Computed values

- Tl4C2Ge (space group R3m): rev-vdW-DF2 unit cell volume (hexagonal axes, 21 atoms) 484.3 Å³